GaSr2GeAs (space group P2_1/m) by r²SCAN+rVV10 → DOS at the Fermi level 0.014 per eV per atom
MgTa5C6 (space group C2/m) by DFT-r2SCAN → DOS at the Fermi level 0.22 per eV per atom
Ta3NbRu (space group C2/m) by DFT-r2SCAN → DOS at the Fermi level 0.52 per eV per atom
IrRuSr2Si2 (space group P-4m2) by DFT-r2SCAN → DOS at the Fermi level 0.41 per eV per atom
ZnRh5Sc2Ge2 (space group P4/mbm) by DFT-r2SCAN → DOS at the Fermi level 0.19 per eV per atom
Ta2V3Si4 (space group P21/c) by DFT-r2SCAN → DOS at the Fermi level 0.62 per eV per atom
Zn2Cu4Mg3 (space group C2/m) by DFT-r2SCAN → DOS at the Fermi level 0.36 per eV per atom
CrNi5Sb (space group P4/mmm) by DFT-r2SCAN → DOS at the Fermi level 0.54 per eV per atom
Ba2Pd4As3P (space group P-4m2) by DFT-r2SCAN → DOS at the Fermi level 0.56 per eV per atom
InCr4GeC2 (space group P-6m2) by DFT-r2SCAN → DOS at the Fermi level 0.46 per eV per atom
LaMg2Zn (space group F-43m) by DFT-r2SCAN → DOS at the Fermi level 0.44 per eV per atom
Au6AgSr2Ge (space group C2/m) by DFT-r2SCAN → DOS at the Fermi level 0.32 per eV per atom
IrRhSr2Si2 (space group P-4m2) by r²SCAN+rVV10 → DOS at the Fermi level 0.43 per eV per atom
CeCo2P2 (space group I4/mmm) by DFT-r2SCAN → DOS at the Fermi level 0.20 per eV per atom
Mn3BaGe2 (space group P6_3/mmc) by DFT-r2SCAN → DOS at the Fermi level 0.34 per eV per atom
Sr4NiGa3 (space group Pmm2) by DFT-r2SCAN → DOS at the Fermi level 0.76 per eV per atom
K3AgU2S6 (space group C2/m) by r²SCAN+rVV10 → DOS at the Fermi level 0.15 per eV per atom
Mg14YLa (space group Amm2) by DFT-r2SCAN → DOS at the Fermi level 0.53 per eV per atom
CoHoGe2 (space group Cmcm) by DFT-r2SCAN → DOS at the Fermi level 0.41 per eV per atom
Co8Zr3Hf (space group R3m) by DFT-r2SCAN → DOS at the Fermi level 0.56 per eV per atom
PtIrMgB (space group Amm2) by DFT-r2SCAN → DOS at the Fermi level 0.21 per eV per atom
Sn3AlZn4Sr2 (space group P-4m2) by DFT-r2SCAN → DOS at the Fermi level 0.22 per eV per atom
CoWP8 (space group P-31c) by DFT-r2SCAN → DOS at the Fermi level 0.35 per eV per atom
In8Pd6Sc (space group R-3) by DFT-r2SCAN → DOS at the Fermi level 0.27 per eV per atom
Cu4PdLa2Ge3 (space group P-4m2) by DFT-r2SCAN → DOS at the Fermi level 0.36 per eV per atom
Pt7Rh4Ni (space group P-3m1) by DFT-r2SCAN → DOS at the Fermi level 1.41 per eV per atom
Pt4RhNb (space group C2/m) by DFT-r2SCAN → DOS at the Fermi level 0.85 per eV per atom
CuPt2Ge (space group P4/mmm) by DFT-r2SCAN → DOS at the Fermi level 0.32 per eV per atom
Pt5Rh6V (space group Cmmm) by DFT-r2SCAN → DOS at the Fermi level 1.00 per eV per atom
SnAu (space group P2_1/m) by DFT-r2SCAN → DOS at the Fermi level 0.40 per eV per atom
Ti4Nb2Sn3C3 (space group C2/c) by DFT-r2SCAN → DOS at the Fermi level 0.49 per eV per atom
Au5Ag3 (space group Pmm2) by DFT-r2SCAN → DOS at the Fermi level 0.28 per eV per atom